We ran r2SCAN with the coupling to phonons on Y$_{6}$Al$_{2}$BC [Fm-3m, cubic] (spin-orbit: if heavy) and found that its γ (r2SCAN, with SOC correction if any) is 26.01 mJ/(mol K²).
We ran Eliashberg theory (on r2SCAN's linear response, with PBEsol's spin-orbit correction) on Hf$_{2}$NbSi$_{2}$ [P4/mbm, tetragonal] and found that its γ (r2SCAN, with SOC correction if any) is 4.67 mJ/(mol K²), its T$_{c}$ (anisotropic Eliashberg, r2SCAN, any SOC correction included) is 0.0 K, its λ is 0.18, its isotropic Migdal–Eliashberg critical temperature is 0.0 K, its λ⟨ω²⟩ (r2SCAN, with any SOC correction) is 117 meV² and its logarithmic average phonon frequency ω$_{log}$ in r2SCAN, including any spin-orbit correction is 20.2 meV.
When W$_{4}$B$_{3}$ [C2/m, monoclinic] is calculated with Eliashberg theory (on r2SCAN's linear response, with PBEsol's spin-orbit correction), the γ (r2SCAN, with SOC correction if any) is 13.48 mJ/(mol K²), the T$_{c}$ (anisotropic Eliashberg, r2SCAN, any SOC correction included) is 8.3 K, the λ is 0.82, the isotropic Migdal–Eliashberg critical temperature is 7.8 K, the relative width of the superconducting gap distribution on the Fermi surface in r2SCAN, with any spin-orbit coupling correction is 42 % and the clean-limit London penetration depth is 43 nm.
When CaGaN [P4/nmm] is calculated with r2SCAN with the coupling to phonons, the γ (r2SCAN, with SOC correction if any) is 1.27 mJ/(mol K²).
We ran r2SCAN with the coupling to phonons on ZnSc$_{2}$O$_{2}$ [I4/mmm, tetragonal] and found that its γ (r2SCAN, with SOC correction if any) is 2.56 mJ/(mol K²).
We ran r2SCAN with the coupling to phonons on Pd12P2H5 [Pmm2] (spin-orbit: if heavy) and found that its γ (r2SCAN, with SOC correction if any) is 24.02 mJ/(mol K²).